According to DFT-r2SCAN, a neutral U monovacancy in Ni2UAs2 [No. 129] (in the uranium-rich limit) has a formation enthalpy of 2.89 eV.
According to r²SCAN+rVV10, C12H14N6O [No. 9] has an average QTAIM charge of C of 0.39 e, an average QTAIM charge of H of 0.09 e, an average QTAIM charge of O of -1.14 e and an average QTAIM charge of N of -0.80 e.
At the r²SCAN+rVV10 level, Rb4Ac3PuS8 [R-3m] shows a number of electrons in occupied 4p states per Rb atom of 6.0, an occupied Rb 4p band centre relative to the VBM of -11.16 eV, a number of electrons in occupied 6d states per Ac atom of 1.7, a number of electrons in occupied 5f states per Ac atom of 0.5, an occupied Ac 5f band centre relative to the VBM of -2.98 eV and a number of electrons in occupied 6d states per Pu atom of 1.9.
At the DFT-HSE06 level, RuFeY2O7 [No. 74] shows a theoretical lowest direct bandgap of 1.09 eV.
At the DFT-r2SCAN level, CuAu-ordered AlGaAs2 [No. 115] shows a mean Ga on-site force constant of 149 N/m, a mean Al on-site force constant of 164 N/m and a mean As on-site force constant of 179 N/m.
According to DFT-HSE06, L12 Ru3Nb [No. 221] (uniaxial [001] strain of -1%) has a lowest optical phonon frequency at Γ (imaginary shown as negative) of 132.1 1/cm.
At the DFT-HSE06 level, a film with its surfaces parallel to the (110) planes of AlZnIr2 (~13 Å thick, outermost Ir replaced by Co) shows a net magnetic moment μ of 0.26 μ_B/atom.
At the BEEF-vdW level, a neutral Ge monovacancy in Pt3Ti3GeSi2 [No. 44] (36-atom supercell, referenced to the pure elements) (remark: doubtful: it includes the strain energy of another functional's geometry) shows a formation enthalpy of 3.49 eV.
At the r²SCAN+U level, SrVB2O6 [No. 2] shows a volume per atom of 11.1 Å³/atom.
According to DFT-r2SCAN, V in Al at 500 K has a solute misfit volume of -3.06 Å^3.
According to r²SCAN+U, Li2PbCuF8 [Cmmm] has a volume per atom of 11.8 Å³/atom.
According to r²SCAN+rVV10 with HSE06 band edges, Fm-3m ThN(100) on P63mc InN(10-10) (remark: this method failed a lab check: a barrier's change between two metals on one substrate) has an n-type SBH of -0.625 eV and a p-type SBH of 1.31 eV.
At the HSE06 + spin-orbit coupling level, MgCaSrAsP [No. 36] shows a Seebeck coefficient at zero doping and 900 K with 1/τ(E) ∝ DOS(E) of -739 μV/K.
At the DFT-HSE06 level, AlTi4C2O [No. 187] shows a lowest optical phonon frequency at Γ (imaginary shown as negative) of 106.8 1/cm.
At the DFT-HSE06 level, the Si–vacancy complex (Si_Al–V_N) in aluminium nitride (remark: Si_Al–v_N(+4) may not be converged) shows an association energy (Fermi level at the valence band maximum, positive = bound) of -1.61 eV.
According to DFT-r2SCAN, AlNi2V [No. 123] has a D(E) averaged from about 0.4 eV below to about 0.4 eV above E_F of 0.865 states/eV per atom.
According to r²SCAN + spin-orbit coupling, Bi2ErO4Br [No. 123] has an intrinsic electrical conductivity divided by the relaxation time at 900 K of 0.00025 ×10¹⁸ per Ω m s.
According to r²SCAN + spin-orbit coupling, HgRb2Te [No. 225] has a VB spin splitting of 0.00 meV, a k-linear spin-splitting coefficient of the valence band of 0.00 eV Å, a spin-splitting energy ΔE (CB) of 0.00 meV and a k-linear conduction-band spin-splitting coefficient of 0.00 eV Å.
According to DFT-r2SCAN, Pd2La2O5 [No. 84] (600 K) has a median heat-carrier MFP of 31 nm, a median group velocity of heat-carrying phonons of 2.7 km s⁻¹ and a thermal-conductivity-weighted median phonon lifetime of 8.6 ps.
According to phonons alone in r²SCAN, at 300 K, aluminium diboride [No. 191] has an electron MFP at 300 K from r²SCAN of 27.3 nm.
According to DFT-PBEsol, PtRh3Mo4 [No. 42] has a Debye temperature Θ_D from the average sound velocity of 491.8 K.
According to DFT-r2SCAN, W2CaSrO8 [No. 119] has a NN W–O separation of 1.77 Å, a NN Ca–O separation of 2.43 Å and a NN Sr–O separation of 2.46 Å.
According to r²SCAN+rVV10, F-43m zinc selenide (110)/Fm-3m chromium nitride (100) has a work of interfacial separation of 0.69 J/m^2, a shortest distance across the interface of 2.07 Å and a dipole potential step across the interface of 1.01 eV.
At the r²SCAN+rVV10 level, glassy BaSiZrLaOx (Ba:Si:Zr:La = 30:30:22:18) (remark: a learned potential made the glass) shows a density (d) of 4.837 g/cm3, a Young's modulus of elasticity of 66.544 GPa, a mean cation coordination number of 5.991, an avg. bond length of 2.352 Å and a formation energy of -3.412 eV atom⁻¹.
According to r²SCAN+rVV10, glassy SiBGeOx (Si:B:Ge = 64:30:6) (remark: a learned potential made the glass; the cells have voids) has an average BEC of B of 2.20 e, an average BEC of Ge of 3.20 e, an average BEC of O of -1.58 e and an average BEC of Si of 3.22 e.
According to AM05, the (100) surface of BaPdSi3 [I4mm] (4.4 Å film) has a WF of 3.07 eV.
According to r²SCAN with HSE06 band edges, a Na-on-K antisite in Mo4Na3K5O16 [No. 1] (Wyckoff site 1a, (x, y, z) = (0, 0, 0), atomic chemical potentials minimizing the defect formation energy) (remark: further charges may be stable) has a formation energy at the VBM for charge state 0 of 0.14 eV.
At the r²SCAN+rVV10 level, ZnP8Te [No. 11] shows a theoretical density of 3.31 g/cm3, an energy above the convex hull of competing phases of 45 meV atom⁻¹ and a crystal binding energy relative to isolated atoms of 3.32 eV atom⁻¹.
According to DFT-r2SCAN, HfZr2Rh2CuAl3 [Amm2] has a compression modulus of 154 GPa.
At the r²SCAN + spin-orbit coupling level, electrons in TlH2PO3 [Pna21] shows a S at carrier concentration 1e+18 cm⁻³ and T = 900 K of -621 μV/K, a S at carrier concentration 1e+19 cm⁻³ and T = 900 K of -424 μV/K, a S at carrier concentration 1e+20 cm⁻³ and T = 900 K of -232 μV/K and a S at carrier concentration 1e+21 cm⁻³ and T = 900 K of -77 μV/K.
At the r²SCAN+D3(BJ) level, ZnSiS3 [No. 148] shows a lowest optical phonon frequency at Γ (imaginary shown as negative) of 55.12 1/cm.
At the DFT-r2SCAN level, La3O [No. 167] shows a net magnetic moment μ of 0.00 μ_B/atom.